- A15 SnZr₃, (100) face: BEEF-vdW, on RPBE's structures adsorption energy of O by BEEF-vdW -3.35 eV